Simulation summary

Compound & Space group & Method & Result \\
\hline
MgZrN2 & I41/amd & PET-MAD-S 1.6 (machine-learned potential) & cell volume V (16 atoms) 183.0 Å³ \\
RhNiCu3Al5 & No. 99 & GGA-PBEsol & cell volume 127.1 Å³; number of formula units Z 1 \\
NaInSe2 & I41/amd & r2SCAN+rVV10 & volume of the conventional unit cell (Z = 4) 379.0 Å³ \\
Hf6C & No. 162 & PET-MAD-S 1.6 (machine-learned potential) & unit-cell volume 141.6 Å³; number of formula units Z 1 \\
Ca6AlSnO2 & No. 225 & PET-MAD-S 1.6 (machine-learned potential) & unit cell volume 901.5 Å³; number of formula units Z 4 \\
BiSe3 & No. 160 & GGA-PBEsol & volume of the unit cell (hexagonal axes, 12 atoms) 295.6 Å³ \\
MgTaPt2 & No. 123 & HSE & volume of the conventional unit cell (4 atoms) 63.04 Å³; volume per atom 15.76 Å³ \\
ZrTa2Si6 & No. 21 & GGA-PBE & conventional cell volume 275.1 Å³; number of atoms in the cell 18 \\